DFT results

| formula | symmetry | functional | result |
|---|---|---|---|
| Heusler InAu₂Sm | - | r2SCAN | bulk modulus 98 GPa |
| K<sub>2</sub>LiLuCl<sub>6</sub> | Fm-3m, No. 225 | r2SCAN+rVV10 | energy above hull 22 meV/atom; cohesive energy 4.01 eV/atom; density 3.06 g/cm³ |